Ba2YO4 [I4/mmm]
functional: LDA
cell volume: 243.2 Å³
number of formula units Z: 2